Simulation summary

[r²SCAN] Y₂PtCu₃Al₄ in P4̄m2: ε2^inter(3 eV) = 8.1, ε2^inter(5 eV) = 8.1
[r²SCAN] W₂Rh₅Pt in Amm2: ε2^inter(3 eV) = 39, ε2^inter(5 eV) = 10
[r²SCAN] SrSc₄Pt₅ in P4/mmm: ε2^inter(3 eV) = 4.1, ε2^inter(5 eV) = 14
[r2SCAN+rVV10] CsTl5Bi2 in Immm: ε2^inter(3 eV) = 16, ε2^inter(5 eV) = 2.9
[r²SCAN] Y₆C₂TeS₃ in C2/m: ε2^inter(0.5 eV) = 14, ε2^inter(0.75 eV) = 7.2, ε2^inter(1 eV) = 8.6, ε2^inter(1.25 eV) = 6.7, ε2^inter(1.5 eV) = 3.4, ε2^inter(2 eV) = 4.8
[r²SCAN] Sc₅MgPt₆ in Immm: ε2^inter(0.5 eV) = 70, ε2^inter(0.75 eV) = 26, ε2^inter(1 eV) = 13, ε2^inter(1.25 eV) = 7.7, ε2^inter(1.5 eV) = 6.1, ε2^inter(2 eV) = 5.8
[r²SCAN] PdAl4Si in I41/amd: ε2^inter(0.5 eV) = 36, ε2^inter(0.75 eV) = 25, ε2^inter(1 eV) = 22, ε2^inter(1.25 eV) = 19, ε2^inter(1.5 eV) = 24, ε2^inter(2 eV) = 36
[r2SCAN+rVV10] Ag₂AsTeS₄ in P1: ε2^inter(0.5 eV) = 0.82, ε2^inter(0.75 eV) = 3.9, ε2^inter(1 eV) = 4.5, ε2^inter(1.25 eV) = 3.3, ε2^inter(1.5 eV) = 2.8, ε2^inter(2 eV) = 3.6
[r²SCAN] Ni₆In₂C in Fm3̄m: ε2^inter(3 eV) = 8.9, ε2^inter(5 eV) = 8.0
[r²SCAN] Y₂Au₂Sn₃ in Cmcm: ε2^inter(0.5 eV) = 80, ε2^inter(0.75 eV) = 55, ε2^inter(1 eV) = 43, ε2^inter(1.25 eV) = 36, ε2^inter(1.5 eV) = 36, ε2^inter(2 eV) = 28
[r²SCAN] Ba₂Ag₃Al₄Ge in P4̄m2: ε2^inter(0.5 eV) = 95, ε2^inter(0.75 eV) = 58, ε2^inter(1 eV) = 27, ε2^inter(1.25 eV) = 20, ε2^inter(1.5 eV) = 18, ε2^inter(2 eV) = 15
[r²SCAN] LaScZn₁₇ in R3m: ε2^inter(0.5 eV) = 91, ε2^inter(0.75 eV) = 65, ε2^inter(1 eV) = 43, ε2^inter(1.25 eV) = 33, ε2^inter(1.5 eV) = 34, ε2^inter(2 eV) = 34